DFT results

crystal & space group & theory & conventional cell volume (Z = 1) [Å³] \\
\hline
C4H14F6N8S2Si & P-1 & r2SCAN+rVV10 & 331.1 \\